Simulation summary

DFT (r2SCAN) predicts that CsCmMo2O8 (space group Pccm) has a V_zz at the Cs nucleus of 6.28 ×10²¹ V/m², a quadrupole asymmetry parameter for cesium of 0.56, a magnitude of C_Q(Cs) of 0.521 MHz, a highest Cs NQR frequency of 0.108 MHz, a V_zz at the Mo nucleus of -7.47 ×10²¹ V/m² and a quadrupole asymmetry parameter for molybdenum of 0.32.
r²SCAN+U predicts that NiTi3V2(PO4)6 (space group No. 146) (at 300 K) has a third- to second-order force ratio F_3/F_2 in percent at classical thermal displacements of 13, a Γ_4ph as a percentage of Γ_total for heat-carrying phonons of 14 and a coherence contribution to lattice thermal conductivity in percent of 17.
DFT (r2SCAN) predicts that NbFePt4 (space group No. 12) has a V_zz at the Nb nucleus of 4.26 ×10²¹ V/m², a quadrupole asymmetry parameter for niobium of 0.57, a magnitude of C_Q(Nb) of 33.0 MHz, a highest Nb NQR frequency of 5.34 MHz, a V_zz at the Fe nucleus of -3.75 ×10²¹ V/m² and a quadrupole asymmetry parameter for iron of 0.37.
DFT (r2SCAN) gives MnPt2Zn (space group Pmmm) a magnitude of m_s(Mn) with SOC of 4.00 μB.
DFT (r2SCAN) predicts that SrFe2C2 (space group No. 139) has an intraband plasma frequency of 1.43 eV, a Fermi velocity v_F (rms) of 2.21 ×10⁵ m/s, a product of electrical resistivity ρ and carrier mean free path λ of 56.8 ×10⁻¹⁶ Ω m², a ħω_p,min of 0.92 eV, a plasma frequency along the direction where it is highest of 1.62 eV and a best-axis ρλ of 45.3 ×10⁻¹⁶ Ω m².
DFT (r2SCAN) gives ordered Cd0.25Hg0.75S0.25Se0.25Te0.5 (space group No. 8) a formation energy from the elements of -0.31 eV atom⁻¹.
r²SCAN+U predicts that UZr2F11 (space group No. 72) has a maximum integrated spin magnetization within an atomic sphere of 2.54 μB.
r²SCAN with spin-orbit coupling predicts that ordered HgGe0.5Si0.5As2 (space group No. 82) has a signed inversion gap at the r2SCAN level (positive if normal, negative if inverted) of -0.31 eV.
r²SCAN+rVV10 predicts that Ba2Ge2Se5 (space group No. 62) (at 300 K) has an a-axis κ_ph within one 100 nm crystallite of 0.78 W/m-K, a b-axis lattice thermal conductivity of a single 100 nm grain of 0.73 W/m-K and a lattice contribution to the thermal conductivity along c within one grain of size 100 nm of 0.74 W/m-K.
r²SCAN+rVV10 gives NaAgBiCl5 (space group C2/c) a V_zz at the Bi nucleus of -11.0 ×10²¹ V/m², a quadrupole asymmetry parameter for bismuth of 0.87, a magnitude of C_Q(Bi) of 112 MHz and a highest Bi NQR frequency of 17.4 MHz.
DFT (r2SCAN) gives Ni3Pt (space group C2/m) a worst-axis resistivity scaling figure of merit ρ_0 × λ of 9.98 ×10⁻¹⁶ Ω m² and a transport spin polarization P_t of 20 %.
DFT (r2SCAN) predicts that Y2HfPt2 (space group No. 127) has an absorption cross section per unit volume of a small sphere in water from 400 to 700 nm of 19 μm²/μm³ and an absorption cross section per unit volume of a small sphere in water from 700 to 1350 nm of 5.6 μm²/μm³.
DFT (r2SCAN) gives CsRbSeF6 (space group P3m1) a mass per unit volume of 4.272 g/cm^3, an average nearest-neighbour interatomic distance of 2.185 angstrom, an a of 6.217 angstrom and a mean distance d_avg of the 6 nearest atoms from the Se site of 1.949 angstrom.
r²SCAN+rVV10 predicts that C5H5ClN2 (space group P21/c) has an electron effective mass along b of 1.4 m_e, an electron effective mass along a direction 8° from [001] of 4.3 m_e and a m_e* at 8° from the (100) plane normal of 7.8 m_e.
DFT (r2SCAN) gives Sr3AgSbO6 (space group R-3c) a wavenumber ν̃ of the most intense IR line of 333 1/cm, an I_IR of the strongest band of 1420 km/mol, a ΣI_IR of 6470 km/mol and a highest polar longitudinal optical phonon frequency of 620 1/cm.
r²SCAN+rVV10 shifted to the HSE06 gap gives C16H12Br2F2S2 (space group No. 2) a long-wavelength refractive index of 1.87, an electronic dielectric constant of 3.49, an optical constant n at 589 nm of 1.92, a static electronic birefringence of 0.317, a birefringence at 589 nm of 0.363 and an Abbe's number of 22.